First-principles data

compound	symmetry	theory	result
intermetallic Sr₅Au₂Sn	I4/mcm, #140	r2SCAN	minimum Au–Au interatomic distance 2.88 Å; first-neighbor distance r(Sr–Au) 3.28 Å; first-neighbor distance r(Sr–Sn) 3.56 Å
Na₂HoYSe₄ (sodium holmium yttrium selenide)	P2/m, #10	r2SCAN+rVV10	first-neighbor distance r(Ho–Se) 2.85 Å; first-neighbor distance r(Y–Se) 2.86 Å; first-neighbor distance r(Na–Se) 2.99 Å
USn2Cl8	C2/m	r2SCAN+rVV10	first-neighbor distance r(Sn–Cl) 2.58 Å; first-neighbor distance r(U–Cl) 2.59 Å
Cs₂KCa₂Br₇ (cesium potassium calcium bromide)	I4/mmm, #139	r2SCAN+rVV10	first-neighbor distance r(Ca–Br) 2.81 Å; first-neighbor distance r(Cs–Br) 3.55 Å; first-neighbor distance r(K–Br) 3.87 Å
La₆SnTe₅ (lanthanum tin telluride)	C2/m, #12	r2SCAN+rVV10	first-neighbor distance r(La–Sn) 3.18 Å; first-neighbor distance r(La–Te) 3.24 Å
Sr₃BiP (strontium bismuth phosphide)	P2₁/c, #14	r2SCAN+rVV10	first-neighbor distance r(Sr–P) 2.98 Å; first-neighbor distance r(Sr–Bi) 3.36 Å
intermetallic HfIrAl₂	Cmcm, #63	r2SCAN	first-neighbor distance r(Ir–Al) 2.50 Å; first-neighbor distance r(Hf–Ir) 2.73 Å
bixbyite Dy₂O₃	-	r2SCAN	first-neighbor distance r(Dy–O) 2.25 Å